Task: estimate the PBEsol result for Mn5MoSi2 (P-4m2).
Answer: conventional cell volume (8 atoms) 90.87 Å³ and volume per atom 11.36 Å³

Q: What does PET-MAD-S 1.6 (machine-learned potential) give for PbSnSi₆ (R3m)?
A: The unit cell volume (hexagonal axes, Z = 3) is 575.4 Å³ and the volume per atom is 23.98 Å³.

Q: What does WC give for AlNi₂W (Fm-3m)?
A: The unit cell volume is 202.2 Å³, the number of atoms in the cell is 16 and the volume per atom is 12.64 Å³.

Task: estimate the optB86b-vdW result for Hg₂BiF₅ (Amm2).
Answer: cell volume V (Z = 2) 274.6 Å³

Task: estimate the r2SCAN+rVV10 result for HoScO2Cl2 (Pmmn).
Answer: unit cell volume 216.0 Å³, number of atoms in the cell 12 and volume per atom 18.00 Å³

Q: What does LDA give for L12 Pt₃Sc?
A: The unit cell volume (Z = 1) is 60.16 Å³.

Task: estimate the PBEsol+D3(BJ) result for AlGaSb₂ (P3m1).
Answer: unit cell volume 111.8 Å³ and number of atoms in the cell 4

Q: What does PET-OMat-S (machine-learned potential) give for CuRu₂NbMo₂ (P4mm)?
A: The unit-cell volume is 89.69 Å³, the number of formula units Z is 1 and the volume per atom is 14.95 Å³.

Q: What does PBE give for Al₄NiRhRu₂ (R-3m)?
A: The unit-cell volume (hexagonal axes) is 315.3 Å³ and the number of formula units Z is 3.

Task: estimate the r²SCAN result for tetragonal Fe₃B (I-4).
Answer: unit cell volume 314.6 Å³ and number of formula units Z 8

Q: What does r2SCAN+D4 give for Ar₂Hg (P-3m1)?
A: The unit-cell volume is 105.8 Å³ and the number of formula units Z is 1.

Q: What does PBEsol give for AlIn₂P₃ (I-4m2)?
A: The volume of the conventional unit cell is 283.1 Å³, the number of atoms in the cell is 12 and the volume per atom is 23.60 Å³.

Task: estimate the r2SCAN+rVV10 result for CuPt-ordered GaInAs₂.
Answer: conventional cell volume (hexagonal axes) 303.8 Å³ and number of atoms in the cell 12

Task: estimate the PBE result for Mg4AlNbO8 (I-4).
Answer: cell volume (28 atoms) 360.9 Å³ and volume per atom 12.89 Å³

Task: estimate the r²SCAN result for SnAg₃F₈ (C222).
Answer: volume of the unit cell (Z = 2) 428.2 Å³ and volume per atom 17.84 Å³

Task: estimate the r²SCAN result for AlB2-type MgB₂.
Answer: cell volume V (Z = 1) 28.54 Å³ and volume per atom 9.512 Å³